First-principles data

r2SCAN+U run on Fe2NiO8Si2 (P21/c) finished: net magnetic moment μ = 0.0 μ_B/atom
r²SCAN run on Ti4SnO10 (P-1) finished: net magnetic moment μ = 0.0 μ_B/atom
r2SCAN+rVV10 run on Br2I4Rb2Tc (I4/mmm) finished: net magnetic moment μ = 0.0 μ_B/atom
r²SCAN run on CaCu9Si2 (I41/amd) finished: net magnetic moment μ = 0.0 μ_B/atom
r2SCAN+rVV10 run on AgPuS4Y (Imma) finished: net magnetic moment μ = 0.0 μ_B/atom
r²SCAN run on MoO7Pt2 (P-1) finished: net magnetic moment μ = 0.0 μ_B/atom
PBE+D3 run on BaO11V6 (P63/mmc) (remark: in its own antiferromagnetic order) finished: net magnetic moment μ = 0.0 μ_B/atom
r2SCAN+rVV10 run on AgBi2O6Sb (R3) finished: net magnetic moment μ = 0.0 μ_B/atom
r2SCAN+U run on O7Sr3TiV (I4mm) finished: net magnetic moment μ = 0.0 μ_B/atom
r²SCAN run on PdSc6Se2 (Pnma) finished: net magnetic moment μ = 0.0 μ_B/atom
GGA-PBEsol run on CuF6Sn (P-31c) finished: net magnetic moment μ = 0.1 μ_B/atom
vdW-DF2 run on CoRuBr6 (C2/m) finished: net magnetic moment μ = 0.4 μ_B/atom
HSE run on CoMoRu4 (P-6m2) finished: net magnetic moment μ = 0.4 μ_B/atom
r²SCAN run on Ge4Mn7 (Cm) finished: net magnetic moment μ = 0.0 μ_B/atom
r2SCAN+rVV10 run on LiPaSe4Ti (Imma) finished: net magnetic moment μ = 0.3 μ_B/atom
r2SCAN+U+rVV10 run on Br8Co2CsPd (R-3) finished: net magnetic moment μ = 0.4 μ_B/atom
vdW-DF2 run on dicobalt boride (Co2B) (Fddd), FM state finished: net magnetic moment μ = 0.6 μ_B/atom; vs lab value: Co2B (I4/mcm): saturation moment per atom 0.507 μB (printed per 3d atom)
TASK run on ErS4V (I41/amd) finished: net magnetic moment μ = 0.5 μ_B/atom
r2SCAN+rVV10 run on Cl2Fe2O4Sr3 (I4/mmm) finished: net magnetic moment μ = 0.7 μ_B/atom
r²SCAN run on Cu3Cr4Te8 (Imm2) finished: net magnetic moment μ = 0.8 μ_B/atom
r2SCAN+rVV10 run on Cl5CoFSn (P1) finished: net magnetic moment μ = 0.4 μ_B/atom
GGA-PBEsol run on bismuth vanadate (BiVO4) (P3221) finished: net magnetic moment μ = 0.0 μ_B/atom
r²SCAN run on Ni15RhGe4 (P4/mmm) finished: net magnetic moment μ = 0.3 μ_B/atom
r²SCAN run on Bi3O9Ru2Sc (C2/m), at 20 gigapascals finished: net magnetic moment μ = 0.1 μ_B/atom
r²SCAN run on Ru3Sc2Si4 (C2/c) finished: net magnetic moment μ = 0.0 μ_B/atom
r²SCAN run on GaRuV4 (P4/mmm) finished: net magnetic moment μ = 0.0 μ_B/atom
r²SCAN run on Li3N3W (R3m) finished: net magnetic moment μ = 0.0 μ_B/atom
r²SCAN run on LaMgO6SbSr (Pc) finished: net magnetic moment μ = 0.0 μ_B/atom
r²SCAN run on Ce3O9PtZr (Fmmm) finished: net magnetic moment μ = 0.0 μ_B/atom
r²SCAN run on AgO24P6Ti4 (P-1) finished: net magnetic moment μ = 0.0 μ_B/atom
r²SCAN run on CHfInNb (P-3m1) finished: net magnetic moment μ = 0.0 μ_B/atom
r²SCAN run on Co2In5Sc2Zr2 (P2/m) finished: net magnetic moment μ = 0.0 μ_B/atom